{"formula": "NbP3", "sg": "Pnma", "xc": "DFT (PBEsol)", "total magnetic moment [μB per formula unit]": 0.00}
{"formula": "Mg6MnAs2", "sg": "P3, No. 143", "xc": "DFT (PBEsol)", "remark": "another spin order may be lower", "net moment per formula unit [μB]": 2.99}
{"formula": "K2GeAs2", "sg": "Ibam, No. 72", "xc": "r2SCAN meta-GGA", "total magnetic moment per formula unit [μB]": 0.00}
{"formula": "K2NiMnCl6", "sg": "P21/c", "xc": "r2SCAN+U+rVV10", "magnetic moment [μB per formula unit]": 0.00}